Computed values

Task: estimate the r²SCAN result for InBNAs in R3m.
Answer: length of lattice vector a 3.469 angstrom, cell parameter along the c axis 17.20 angstrom, theoretical density 5.962 g cm⁻³, mean NN distance 1.838 angstrom, shortest In–neighbor distance in the first coordination shell 2.171 angstrom and distance from indium to the furthest atom in its first coordination sphere 2.171 angstrom

Task: estimate the r²SCAN result for orthorhombic C₄Cr₂MoTa in No. 25.
Answer: length of lattice vector a 2.861 angstrom, lattice parameter b 5.447 angstrom, cell parameter along the c axis 4.960 angstrom, theoretical density 9.213 g cm⁻³, mean NN distance 2.091 angstrom and shortest Ta–neighbor distance in the first coordination shell 2.217 angstrom